First-principles data

* YMg4Ni [Pmma]: r²SCAN electrons outside the atoms per formula unit 0.24
* Sr2Ni3CuGe2 [P3m1]: r²SCAN reflectance (450 nm) 42 %, reflectance (550 nm) 43 %, reflectance (633 nm) 52 %, reflectance (650 nm) 53 %